DFT results

1. SrZnV2O7 (P2_1/c): DFT-r2SCAN Sr RMS displacement per axis at 298 K 0.089 Å, Zn RMS displacement per axis at 298 K 0.091 Å, V RMS displacement per axis at 298 K 0.077 Å, O RMS displacement per axis at 298 K 0.107 Å
2. aluminum orthoniobate (C2/m): DFT-r2SCAN Al RMS displacement per axis at 298 K 0.069 Å, Nb RMS displacement per axis at 298 K 0.059 Å, O RMS displacement per axis at 298 K 0.080 Å
3. CuRhF6 (R-3): DFT-r2SCAN Cu RMS displacement per axis at 298 K 0.077 Å, Rh RMS displacement per axis at 298 K 0.072 Å, F RMS displacement per axis at 298 K 0.101 Å
4. monoclinic strontium metaniobate: DFT-r2SCAN Sr RMS displacement per axis at 298 K 0.082 Å, Nb RMS displacement per axis at 298 K 0.062 Å, O RMS displacement per axis at 298 K 0.082 Å
5. Ag3AuS2 (I4_132): DFT-r2SCAN Ag RMS displacement per axis at 298 K 0.159 Å, Au RMS displacement per axis at 298 K 0.139 Å, S RMS displacement per axis at 298 K 0.140 Å
6. IrPS (P213): DFT-r2SCAN Ir RMS displacement per axis at 298 K 0.045 Å, P RMS displacement per axis at 298 K 0.052 Å, S RMS displacement per axis at 298 K 0.054 Å
7. CdPt3O6 (Cmmm): DFT-r2SCAN Cd RMS displacement per axis at 298 K 0.074 Å, Pt RMS displacement per axis at 298 K 0.050 Å, O RMS displacement per axis at 298 K 0.067 Å
8. DyWB4 (Pbam): DFT-r2SCAN Dy RMS displacement per axis at 298 K 0.051 Å, W RMS displacement per axis at 298 K 0.041 Å, B RMS displacement per axis at 298 K 0.060 Å
9. Ti2Pd3 (Cmcm): DFT-r2SCAN Ti RMS displacement per axis at 298 K 0.079 Å, Pd RMS displacement per axis at 298 K 0.090 Å
10. RhSb (Pnma): DFT-r2SCAN Rh RMS displacement per axis at 298 K 0.076 Å, Sb RMS displacement per axis at 298 K 0.070 Å
11. Zr2Pd2InSb (I-42d): DFT-r2SCAN Zr RMS displacement per axis at 298 K 0.069 Å, Pd RMS displacement per axis at 298 K 0.072 Å, In RMS displacement per axis at 298 K 0.073 Å, Sb RMS displacement per axis at 298 K 0.071 Å
12. Mg14ZnFeO16 (Pmmm): r²SCAN+U Mg RMS displacement per axis at 298 K 0.064 Å, Zn RMS displacement per axis at 298 K 0.066 Å, Fe RMS displacement per axis at 298 K 0.061 Å, O RMS displacement per axis at 298 K 0.064 Å
13. SrY2O4 (Cmcm): DFT-r2SCAN Sr RMS displacement per axis at 298 K 0.083 Å, Y RMS displacement per axis at 298 K 0.067 Å, O RMS displacement per axis at 298 K 0.081 Å
14. CuSi2P3 (Cc): DFT-r2SCAN Cu RMS displacement per axis at 298 K 0.088 Å, Si RMS displacement per axis at 298 K 0.076 Å, P RMS displacement per axis at 298 K 0.075 Å